| Formula | Space group | Functional | Volume of the conventional unit cell [Å³] | Number of formula units Z |
|---|---|---|---|---|
| hexagonal Rh6Sn3B2Bi2 | P-62m | r²SCAN | 219.1 | 1 |